Calculated properties

Q: What does DFT (r2SCAN) give for BaTiIrO6 [P312]?
A: The band-gap shift per unit pressure is -1.9 meV/GPa, the calculated dE_g/d ln V is 0.17 eV, the calculated volume deformation potential of the minimum direct band gap is 0.05 eV, the volume dependence of the magnetic moment, ∂ln m/∂ln V is 0.03 and the K is 92.7 GPa.

In experiments on VI2 (P-3m1), the bulk modulus is 27.4 GPa.
Task: estimate the r²SCAN+U+rVV10 result for CdI2-type vanadium diiodide.
Answer: band-gap shift per unit pressure -43.0 meV/GPa, calculated dE_g/d ln V 0.79 eV, calculated volume deformation potential of the minimum direct band gap 0.48 eV, volume dependence of the magnetic moment, ∂ln m/∂ln V 0.05 and K 18.4 GPa

Task: estimate the r²SCAN+U result for AlVO$_{3}$ [P-1, triclinic].
Answer: band-gap shift per unit pressure -5.5 meV/GPa, calculated dE_g/d ln V 1.33 eV, calculated volume deformation potential of the minimum direct band gap 1.34 eV, volume dependence of the magnetic moment, ∂ln m/∂ln V 0.27 and K 240 GPa

Q: What does r²SCAN+rVV10 give for RhS$_{2}$O$_{6}$F$_{2}$ [P-1, triclinic]?
A: The band-gap shift per unit pressure is -35.9 meV/GPa, the calculated dE_g/d ln V is 0.82 eV, the calculated volume deformation potential of the minimum direct band gap is 0.64 eV, the volume dependence of the magnetic moment, ∂ln m/∂ln V is 0.01 and the K is 22.9 GPa.

Task: estimate the DFT (r2SCAN) result for Sc$_{2}$In$_{4}$O$_{9}$ [P-3c1, trigonal].
Answer: band-gap shift per unit pressure 33.0 meV/GPa, calculated dE_g/d ln V -5.91 eV, calculated volume deformation potential of the minimum direct band gap -5.98 eV and K 179 GPa

Q: What does DFT (r2SCAN) give for Sc$_{2}$Ti$_{2}$O$_{7}$ [C2/m, monoclinic]?
A: The band-gap shift per unit pressure is 7.9 meV/GPa, the calculated dE_g/d ln V is -1.13 eV and the K is 143 GPa.

Q: What does r²SCAN+U give for Tm2V2O7 [Fd-3m] (remark: 4f levels left out; 4f moments left out)?
A: The band-gap shift per unit pressure is -1.5 meV/GPa, the calculated dE_g/d ln V is 0.34 eV, the calculated volume deformation potential of the minimum direct band gap is -0.49 eV, the volume dependence of the magnetic moment, ∂ln m/∂ln V is 0.47 and the K is 221 GPa.

Q: What does DFT (r2SCAN) give for Lu5GaS9 [P-1]?
A: The band-gap shift per unit pressure is -77.3 meV/GPa, the calculated dE_g/d ln V is 4.19 eV, the calculated volume deformation potential of the minimum direct band gap is 4.17 eV and the K is 54.2 GPa.

Q: What does r²SCAN+rVV10 give for ZrP$_{2}$Se$_{6}$ [P4$_{2}$/m, tetragonal]?
A: The band-gap shift per unit pressure is -8.3 meV/GPa, the calculated dE_g/d ln V is 0.18 eV, the calculated volume deformation potential of the minimum direct band gap is 0.21 eV and the K is 22.1 GPa.

Q: What does DFT (r2SCAN) give for AgPd2F6 [P42/mnm]?
A: The band-gap shift per unit pressure is -22.4 meV/GPa, the calculated dE_g/d ln V is 1.96 eV, the calculated volume deformation potential of the minimum direct band gap is 0.88 eV, the volume dependence of the magnetic moment, ∂ln m/∂ln V is -0.06 and the K is 87.8 GPa.

Q: What does r²SCAN+rVV10 give for BaAgSb [P6$_{3}$/mmc, hexagonal]?
A: The band-gap shift per unit pressure is -22.9 meV/GPa, the calculated dE_g/d ln V is 1.00 eV and the K is 43.6 GPa.

Q: What does DFT (r2SCAN) give for AgAlSeS [I2$_{1}$2$_{1}$2$_{1}$, orthorhombic]?
A: The band-gap shift per unit pressure is 50.8 meV/GPa, the calculated dE_g/d ln V is -3.20 eV, the calculated volume deformation potential of the minimum direct band gap is -3.40 eV and the K is 62.9 GPa.